DFT results

orthorhombic Ca3CoN3 in Cmcm
functional: r2SCAN meta-GGA
field gradient Vzz (Co): -5.67 ×10²¹ V/m²
field gradient's asymmetry (Co): 0.14
quadrupole coupling size (Co): 57.6 MHz
highest NQR line (Co): 12.3 MHz

Nb2Se3 on GaN(0001)
functional: r2SCAN meta-GGA
interface energy: 1.48 J/m²

orthorhombic NaIn2I3 in Immm
functional: r²SCAN+rVV10 shifted to the HSE06 gap
refractive index at 589 nm (along a): 2.57
refractive index at 589 nm (along b): 2.87
refractive index at 589 nm (along c): 2.67

orthorhombic Al2Se2S in Imm2
functional: r²SCAN+rVV10
electron effective mass: 0.39 m_e

D019 WIr3 in P63/mmc, Fe substituting for W, 1 in 6
functional: DFT-LDA
remark: doubtful: it includes the strain energy of another functional's geometry
substitution energy: 1.16 eV

tetragonal La2Cu2AsO2Te in P4mm
functional: r2SCAN meta-GGA
remark: metallic, and in good metals electrons carry most of the heat
bulk over shear modulus: 1.95
longitudinal sound speed: 4.31 km/s
transverse sound speed: 2.38 km/s
mean sound speed: 2.65 km/s
Debye temperature: 293 K
minimum lattice thermal conductivity: 0.70 W/(m K)

monoclinic NaMn3Br8 in C2/m
functional: r²SCAN+U+rVV10
nearest neighbours (Mn–Br): 2.56 Å
nearest neighbours (Na–Br): 2.81 Å

tetragonal ordered Hf0.2Zr0.8Fe in P4/mmm
functional: r2SCAN meta-GGA
mean Bader basin volume (Hf): 14.3 Å³
mean Bader basin volume (Zr): 14.3 Å³
mean Bader basin volume (Fe): 17.7 Å³